Task: estimate the r2SCAN result for HfMn2Al5 (I4/mmm).
Answer: bulk modulus B 104 GPa

Q: What does r2SCAN give for Ag3 Zn5 (No. 65)?
A: The bulk modulus B is 104 GPa.

Task: estimate the r2SCAN+rVV10 result for Ag1 Hg1 I1 S1 (No. 51).
Answer: bulk modulus B 31 GPa

Q: What does r2SCAN give for TiAl3-type Pd₃In?
A: The bulk modulus B is 161 GPa.